Formula, Symmetry, Case, Theory, Remark, Elastic stiffness constant C44 [GPa], Polycrystalline Poisson's ratio ν (Hill average), Isotropic aggregate V_P [km s⁻¹], Transverse sound velocity v_t of the polycrystalline aggregate [km s⁻¹], Elastic Debye temperature θ_D [K]
ZrPtPb, "F-43m, no. 216", -, r2SCAN, -, 63.72, 0.310, 4.181, 2.195, 258.7
NbRhSi, "F-43m, no. 216", -, PBEsol, -, 100.1, 0.323, 6.466, 3.309, 432.3
Ti2Co4AlIr, P4/mmm, -, MACE-MPA-0 (machine-learned potential), -, 127.2, 0.310, 6.042, 3.171, 455.0
MgHg3SeTe3, "R3m, no. 160", -, SOGGA, -, 10.64, 0.368, 2.933, 1.341, 141.1
MgFeC2O6, "R-3, no. 148", -, MACE-MPA-0 (machine-learned potential), -, 35.15, 0.312, 7.080, 3.702, 574.5
Lu6TeO12, "R-3, no. 148", in the Bi6TeO12 lattice, SevenNet-l3i5 (machine-learned potential), -, 56.85, 0.232, 3.093, 1.828, 240.4
Pt2Cu3, "R-3m, no. 166", -, EAM (force field), -, 40.59, 0.370, 3.829, 1.741, 247.8
Hf2TiC2, "R-3m, no. 166", -, PET-OMAD-S (machine-learned potential), -, 44.18, 0.285, 5.055, 2.773, 385.1
Zr3Cu4Ga2, "P-62m, no. 189", -, PET-MAD-S 1.6 (machine-learned potential), -, 78.19, 0.281, 5.141, 2.838, 374.1
RuCo4Ga3, "P4/mmm, no. 123", -, PET-OMat-S (machine-learned potential), -, 125.3, 0.317, 5.474, 2.832, 411.6
Zr4FeGa, "P4/mcc, no. 124", -, MACE-MPA-0 (machine-learned potential), -, 29.98, 0.354, 4.439, 2.111, 261.8
La2Rh, "P-3m1, no. 164", -, PET-OMat-S (machine-learned potential), -, 5.18, 0.302, 2.332, 1.242, 127.8
La2Ni3MnGe4, "P-4m2, no. 115", -, PET-OMat-S (machine-learned potential), -, 61.31, 0.295, 4.584, 2.472, 315.1
SnNi5, "P-62m, no. 189", -, r2SCAN, doubtful, 60.41, 0.340, 5.393, 2.653, 388.6
CaBi2O6, "P-31m, no. 162", -, MACE-MPA-0 (machine-learned potential), -, 32.37, 0.306, 4.393, 2.321, 310.5
TiRuNiSi3, "R3m, no. 160", -, PET-OMat-S (machine-learned potential), -, 68.32, 0.371, 6.359, 2.876, 392.5